DFT results

| compound | space group | theory | R(450 nm) [%] | R(550 nm) [%] | R(633 nm) [%] | R(650 nm) [%] |
|---|---|---|---|---|---|---|
| Y2SnTe | No. 166 | r²SCAN+rVV10 | 35 | 38 | 39 | 40 |
| CaPtGa2Al | No. 44 | r2SCAN | 50 | 67 | 68 | 67 |
| SrCa2Pt7B2 | R-3m | r2SCAN | 51 | 59 | 63 | 64 |
| Hf4SiN2 | No. 63 | r2SCAN | 43 | 51 | 53 | 53 |
| Sc3Pd4Al2 | No. 164 | r2SCAN | 38 | 43 | 53 | 54 |
| Ni3Al2 | No. 43 | r2SCAN | 42 | 51 | 53 | 53 |
| Hf4NbN5 | I4/m | r2SCAN | 75 | 83 | 84 | 85 |
| Ca2Zn2In3 | Cmcm | r2SCAN | 65 | 61 | 57 | 57 |
| ScMgZnGa | No. 216 | r2SCAN | 57 | 52 | 48 | 49 |
| SrCu2As2 | No. 139 | r2SCAN | 41 | 48 | 42 | 42 |
| Gd3Cu4Sn4 | No. 71 | r2SCAN | 50 | 48 | 49 | 49 |
| La5Mg3 | No. 123 | r2SCAN | 59 | 64 | 64 | 64 |
| Lu2Ni12P7 | No. 174 | r2SCAN | 40 | 46 | 49 | 49 |
| HfTiMoAl | No. 216 | r2SCAN | 53 | 49 | 51 | 52 |
| Ba2IrIn6 | P-3m1 | r2SCAN | 53 | 59 | 61 | 62 |
| ScTi2TaN4 | No. 10 | r2SCAN | 41 | 77 | 85 | 87 |
| Zr4PN2S | No. 187 | r2SCAN | 56 | 52 | 58 | 59 |
| YSc3Rh4 | No. 166 | r2SCAN | 29 | 45 | 56 | 56 |
| La2Ir2Al3 | No. 12 | r2SCAN | 46 | 46 | 52 | 52 |
| BaAgZn2 | R3m | r2SCAN | 35 | 67 | 71 | 71 |
| Sc3Ir5Si2 | No. 127 | r2SCAN | 46 | 48 | 59 | 60 |
| Yb5Pb3 | No. 193 | r2SCAN | 47 | 47 | 45 | 46 |
| Ba2RhIrZn6 | No. 166 | r2SCAN | 35 | 43 | 35 | 35 |
| TiAs2-type HfSb2 | - | r2SCAN | 51 | 51 | 53 | 53 |